Computed values

At the DFT (r2SCAN) level, the lithium iron lead oxide LiFePb2O6 (C2/c, No. 15) (remark: not the ground state) shows a total spin moment of 5.0 μB/formula unit.